Computed values

## ZnGe(PO4)2 in C2/m
r2SCAN results
rms displacement along one axis at 0 K (Zn): 0.053 Å
rms displacement along one axis at 0 K (Ge): 0.034 Å
rms displacement along one axis at 0 K (P): 0.037 Å
rms displacement along one axis at 0 K (O): 0.053 Å

## Sr2Pd3O8 in C2/m
r2SCAN results
rms displacement along one axis at 0 K (Sr): 0.039 Å
rms displacement along one axis at 0 K (Pd): 0.030 Å
rms displacement along one axis at 0 K (O): 0.055 Å

## Cs2HfGe3O9 in P63/m
r2SCAN results
rms displacement along one axis at 0 K (Cs): 0.046 Å
rms displacement along one axis at 0 K (Hf): 0.030 Å
rms displacement along one axis at 0 K (Ge): 0.036 Å
rms displacement along one axis at 0 K (O): 0.064 Å

## plumboselite (Pb3O2(SeO3)) in Cmc21
r2SCAN+rVV10 results
rms displacement along one axis at 0 K (Pb): 0.036 Å
rms displacement along one axis at 0 K (Se): 0.041 Å
rms displacement along one axis at 0 K (O): 0.066 Å

## Li3Sc3ZrSe8 in R-3m
r2SCAN results
rms displacement along one axis at 0 K (Li): 0.115 Å
rms displacement along one axis at 0 K (Sc): 0.049 Å
rms displacement along one axis at 0 K (Zr): 0.042 Å
rms displacement along one axis at 0 K (Se): 0.042 Å

## pyrite-type manganese ditelluride
r2SCAN+rVV10 results
rms displacement along one axis at 0 K (Mn): 0.052 Å
rms displacement along one axis at 0 K (Te): 0.040 Å

## CsGa3S5 in P21/c
r2SCAN+rVV10 results
rms displacement along one axis at 0 K (Cs): 0.051 Å
rms displacement along one axis at 0 K (Ga): 0.045 Å
rms displacement along one axis at 0 K (S): 0.056 Å

## AgMnCrS4 in Imma
r2SCAN results
rms displacement along one axis at 0 K (Ag): 0.044 Å
rms displacement along one axis at 0 K (Mn): 0.042 Å
rms displacement along one axis at 0 K (Cr): 0.043 Å
rms displacement along one axis at 0 K (S): 0.049 Å

## FeIn(AsO4)2 in I-4m2
r2SCAN+U results
rms displacement along one axis at 0 K (Fe): 0.044 Å
rms displacement along one axis at 0 K (In): 0.033 Å
rms displacement along one axis at 0 K (As): 0.034 Å
rms displacement along one axis at 0 K (O): 0.059 Å

## haydeeite (Cu3Mg(OH)6Cl2)
r2SCAN+rVV10 results
rms displacement along one axis at 0 K (Cu): 0.045 Å
rms displacement along one axis at 0 K (Mg): 0.054 Å
rms displacement along one axis at 0 K (O): 0.058 Å
rms displacement along one axis at 0 K (H): 0.133 Å
rms displacement along one axis at 0 K (Cl): 0.061 Å

## EuIrP in P213
r2SCAN results
rms displacement along one axis at 0 K (Eu): 0.037 Å
rms displacement along one axis at 0 K (Ir): 0.031 Å
rms displacement along one axis at 0 K (P): 0.046 Å

## Ca3CoScO6 in R-3c
r2SCAN+U results
rms displacement along one axis at 0 K (Ca): 0.045 Å
rms displacement along one axis at 0 K (Co): 0.033 Å
rms displacement along one axis at 0 K (Sc): 0.038 Å
rms displacement along one axis at 0 K (O): 0.054 Å

## Mg2(SeO3)F2 in Pnma
r2SCAN results
rms displacement along one axis at 0 K (Mg): 0.050 Å
rms displacement along one axis at 0 K (Se): 0.036 Å
rms displacement along one axis at 0 K (O): 0.057 Å
rms displacement along one axis at 0 K (F): 0.059 Å

## Zr3GaO in Cmcm
r2SCAN results
rms displacement along one axis at 0 K (Zr): 0.035 Å
rms displacement along one axis at 0 K (Ga): 0.039 Å
rms displacement along one axis at 0 K (O): 0.054 Å

## KHg2O2I in P6222
r2SCAN+rVV10 results
rms displacement along one axis at 0 K (K): 0.065 Å
rms displacement along one axis at 0 K (Hg): 0.042 Å
rms displacement along one axis at 0 K (O): 0.066 Å
rms displacement along one axis at 0 K (I): 0.051 Å

## Cs2SrPuO6 in Fm-3m
r2SCAN results
rms displacement along one axis at 0 K (Cs): 0.042 Å
rms displacement along one axis at 0 K (Sr): 0.041 Å
rms displacement along one axis at 0 K (Pu): 0.027 Å
rms displacement along one axis at 0 K (O): 0.067 Å

## CrV2MoO6 in R3
r2SCAN+U results
rms displacement along one axis at 0 K (Cr): 0.036 Å
rms displacement along one axis at 0 K (V): 0.037 Å
rms displacement along one axis at 0 K (Mo): 0.031 Å
rms displacement along one axis at 0 K (O): 0.052 Å

## 4H-niobium diselenide
r2SCAN+rVV10 results
rms displacement along one axis at 0 K (Nb): 0.035 Å
rms displacement along one axis at 0 K (Se): 0.039 Å

## perovskite NaCoF3
r2SCAN+U results
rms displacement along one axis at 0 K (Na): 0.069 Å
rms displacement along one axis at 0 K (Co): 0.041 Å
rms displacement along one axis at 0 K (F): 0.066 Å

## primitive-mixed CuAu CZTS
r2SCAN results
rms displacement along one axis at 0 K (Cu): 0.053 Å
rms displacement along one axis at 0 K (Zn): 0.048 Å
rms displacement along one axis at 0 K (Sn): 0.038 Å
rms displacement along one axis at 0 K (S): 0.050 Å

## BaSn3S6 in P21/m
r2SCAN+rVV10 results
rms displacement along one axis at 0 K (Ba): 0.040 Å
rms displacement along one axis at 0 K (Sn): 0.042 Å
rms displacement along one axis at 0 K (S): 0.054 Å

## Ag2Mn2GeS6 in C2/m
r2SCAN results
rms displacement along one axis at 0 K (Ag): 0.059 Å
rms displacement along one axis at 0 K (Mn): 0.048 Å
rms displacement along one axis at 0 K (Ge): 0.043 Å
rms displacement along one axis at 0 K (S): 0.052 Å

## Nb3Te4 in P63/m
r2SCAN+rVV10 results
rms displacement along one axis at 0 K (Nb): 0.036 Å
rms displacement along one axis at 0 K (Te): 0.035 Å

## C4H14F2N2O10P2U2 in P-1
r2SCAN+rVV10 results
rms displacement along one axis at 0 K (N): 0.068 Å
rms displacement along one axis at 0 K (H): 0.134 Å
rms displacement along one axis at 0 K (U): 0.033 Å
rms displacement along one axis at 0 K (C): 0.070 Å
rms displacement along one axis at 0 K (P): 0.048 Å
rms displacement along one axis at 0 K (O): 0.070 Å

## calcium metagermanate wollastonite in P-1
r2SCAN results
rms displacement along one axis at 0 K (Ca): 0.048 Å
rms displacement along one axis at 0 K (Ge): 0.036 Å
rms displacement along one axis at 0 K (O): 0.062 Å